Formula, Space group, Theory, Result
rhombohedral MgBa2B2O6, R-3m, DFT (PBEsol), lowest optical phonon at the zone centre (negative if imaginary) 59.54 cm⁻¹; mean linear thermal expansion coefficient at 300 K 14.17 10⁻⁶/K; mean Grüneisen parameter at 300 K 1.605; heat capacity at constant pressure at 300 K 195.0 J/(mol K); entropy at 298.15 K 215.9 J/(mol K)
monoclinic Y5CaN6, C2/m, r2SCAN meta-GGA, energy above hull 52 meV/atom; cohesive energy 6.01 eV/atom; states at Fermi level 0.52 per eV per atom; unenhanced Sommerfeld coefficient 14.6 mJ/(mol K²); density 5.33 g/cm³